SrAg3Ni4O12 (space group Im-3)
functional: r2SCAN+U
energy of formation: -0.89 eV per atom

SnGe3RuP4 (space group P1)
functional: HSE06
energy of formation: -0.25 eV per atom

LiTi3O2 (space group P6_3/mmc)
functional: r2SCAN
energy of formation: -1.90 eV per atom

Pb2HfZrO6 (space group Imm2)
functional: PBEsol
energy of formation: -2.50 eV per atom